Computed values

formula & theory & interface energy [J/m²] \\
\hline
PdCu/diamond (111) metal-semiconductor junction & DFT (r2SCAN) & 4.07 \\
Nb$_{3}$Ge/diamond (001) metal-semiconductor junction & DFT (r2SCAN) & 3.00 \\
PtBi/InGaAs$_{2}$ (110) metal-semiconductor junction & DFT (r2SCAN) & 0.30 \\
V$_{5}$Si$_{3}$/Si (110) metal-semiconductor junction, with Sr segregated at the interface & DFT (r2SCAN) & 1.21 \\
LaZn on diamond(001) & DFT (r2SCAN) & 2.22 \\
Rh on InP(001) & DFT (r2SCAN) & -0.930 \\
VPt$_{3}$/InAlAs$_{2}$ (110) metal-semiconductor junction & DFT (r2SCAN) & 0.04 \\
Ni$_{4}$B$_{3}$/4H-SiC (0001) metal-semiconductor junction & DFT (r2SCAN) & 1.76 \\
Ag/InGaAs$_{2}$ (001) metal-semiconductor junction & DFT (r2SCAN) & 0.79 \\